Calculated properties

| Crystal | Symmetry | System | Theory | Result |
|---|---|---|---|---|
| Nb₂K₃S₁₁ | C2/c, no. 15 | - | r2SCAN+rVV10 | mean K Bader volume 21.5 Å^3; mean Nb Bader volume 12.1 Å^3; mean S Bader volume 29.0 Å^3 |
| LiGeSbSe₃ | P2₁/c, no. 14 | - | r2SCAN+rVV10 | mh* along the lightest direction 0.27 m_0; maximum eigenvalue of the hole effective-mass tensor 1.14 m_0; energy separation between the VBM and the opposite-spin valence band edge 0.00 eV; separation ΔE between the top valence band and the next lower band at the hole band edge 0.21 eV |
| Zn₃Rh₄Mg₂ | C2/m, no. 12 | - | DFT (r2SCAN) | maximum ρλ over the transport axes 16.5 ×10⁻¹⁶ Ω m² |
| GaCd₂AgS₄ | Pmn2₁, no. 31 | point defect v_{Cd}×, cadmium chemical potential at its upper limit | DFT (r2SCAN) | unrelaxed formation energy E_f 4.24 eV |
| MgSn2F6 | P21/c | - | r2SCAN + SOC | electronic band gap at the r2SCAN+SOC level 4.49 eV |
| InAu₅Pd₂ | Pbam, no. 55 | - | DFT (r2SCAN) | Im ε_inter at ħω = 0.5 eV 143; Im ε_inter at ħω = 0.75 eV 77; Im ε_inter at ħω = 1 eV 45; Im ε_inter at ħω = 1.25 eV 26; Im ε_inter at ħω = 1.5 eV 15; Im ε_inter at ħω = 2 eV 11 |
| Zn₃La₂Si₆ | Cmcm, no. 63 | - | DFT (r2SCAN) | mean La Bader volume 21.6 Å^3; mean Zn Bader volume 15.0 Å^3; mean Si Bader volume 20.6 Å^3 |
| Sc₂La₂Sb₂P | I4/mmm, no. 139 | - | PET-OMat-S (machine-learned potential) | modulus of rigidity (Hill average) 31.47 GPa; VRH Young's modulus 80.51 GPa; stiffness matrix element C11 142.5 GPa; stiffness matrix element C12 21.89 GPa; stiffness matrix element C13 20.75 GPa; stiffness matrix element C33 134.8 GPa |